{"compound": "Hf2GaN", "space_group": "P6_3/mmc", "method": "r²SCAN", "E_hull [meV per atom]": 46, "atomisation energy per atom [eV atom⁻¹]": 6.30, "D(EF) [per eV per atom]": 0.29, "unenhanced Sommerfeld coefficient γ [mJ/(mol K²)]": 2.72, "mass density [g/cc]": 11.9, "formation energy with SOC [eV atom⁻¹]": -1.216}
{"compound": "AcOsSi2", "space_group": "P21/m", "method": "r²SCAN", "E_hull [meV per atom]": 0.0, "atomisation energy per atom [eV atom⁻¹]": 5.91, "D(EF) [per eV per atom]": 0.39, "unenhanced Sommerfeld coefficient γ [mJ/(mol K²)]": 3.72, "mass density [g/cc]": 9.62, "formation energy with SOC [eV atom⁻¹]": -0.661}
{"compound": "Hf3Cu2In3", "space_group": "P-62m", "method": "r²SCAN", "E_hull [meV per atom]": 35, "atomisation energy per atom [eV atom⁻¹]": 4.50, "D(EF) [per eV per atom]": 0.59, "unenhanced Sommerfeld coefficient γ [mJ/(mol K²)]": 11.04, "mass density [g/cc]": 10.96, "formation energy with SOC [eV atom⁻¹]": -0.240}
{"compound": "CoNi2", "space_group": "C2/m", "method": "r²SCAN", "E_hull [meV per atom]": 24, "atomisation energy per atom [eV atom⁻¹]": 4.67, "D(EF) [per eV per atom]": 0.96, "unenhanced Sommerfeld coefficient γ [mJ/(mol K²)]": 6.78, "mass density [g/cc]": 9.23}
{"compound": "Rh3Sn7", "space_group": "Im-3m", "method": "r²SCAN", "E_hull [meV per atom]": 30, "atomisation energy per atom [eV atom⁻¹]": 4.25, "D(EF) [per eV per atom]": 0.37, "unenhanced Sommerfeld coefficient γ [mJ/(mol K²)]": 8.7, "mass density [g/cc]": 9.07, "formation energy with SOC [eV atom⁻¹]": -0.331}
{"compound": "TiIrPt2", "space_group": "P4/mmm", "method": "r²SCAN", "E_hull [meV per atom]": 18, "atomisation energy per atom [eV atom⁻¹]": 6.65, "D(EF) [per eV per atom]": 0.58, "unenhanced Sommerfeld coefficient γ [mJ/(mol K²)]": 5.48, "mass density [g/cc]": 17.76, "formation energy with SOC [eV atom⁻¹]": -0.847}
{"compound": "BaSc2Sn2O", "space_group": "P4/mmm", "method": "r²SCAN", "E_hull [meV per atom]": 91, "atomisation energy per atom [eV atom⁻¹]": 4.79, "D(EF) [per eV per atom]": 0.31, "unenhanced Sommerfeld coefficient γ [mJ/(mol K²)]": 4.38, "mass density [g/cc]": 5.63, "formation energy with SOC [eV atom⁻¹]": -1.552}
{"compound": "Ni3SiB", "space_group": "C2/m", "method": "r²SCAN", "E_hull [meV per atom]": 65, "atomisation energy per atom [eV atom⁻¹]": 5.32, "D(EF) [per eV per atom]": 0.28, "unenhanced Sommerfeld coefficient γ [mJ/(mol K²)]": 3.30, "mass density [g/cc]": 7.28}
{"compound": "Ba4PdGa", "space_group": "C2/c", "method": "r²SCAN", "E_hull [meV per atom]": 54, "atomisation energy per atom [eV atom⁻¹]": 2.86, "D(EF) [per eV per atom]": 0.55, "unenhanced Sommerfeld coefficient γ [mJ/(mol K²)]": 7.80, "mass density [g/cc]": 4.82}
{"compound": "VAu2Zn", "space_group": "P4/mmm", "method": "r²SCAN", "E_hull [meV per atom]": 0.0, "atomisation energy per atom [eV atom⁻¹]": 3.45, "D(EF) [per eV per atom]": 0.42, "unenhanced Sommerfeld coefficient γ [mJ/(mol K²)]": 3.96, "mass density [g/cc]": 13.32, "formation energy with SOC [eV atom⁻¹]": -0.224}
{"compound": "ScZnSi", "space_group": "P6_3/mmc", "method": "r²SCAN", "E_hull [meV per atom]": 29, "atomisation energy per atom [eV atom⁻¹]": 3.96, "D(EF) [per eV per atom]": 0.37, "unenhanced Sommerfeld coefficient γ [mJ/(mol K²)]": 2.64, "mass density [g/cc]": 4.64}
{"compound": "PaFe2B6", "space_group": "Immm", "method": "r²SCAN", "E_hull [meV per atom]": 0.0, "atomisation energy per atom [eV atom⁻¹]": 6.36, "D(EF) [per eV per atom]": 0.32, "unenhanced Sommerfeld coefficient γ [mJ/(mol K²)]": 6.84, "mass density [g/cc]": 8.46, "formation energy with SOC [eV atom⁻¹]": -0.482}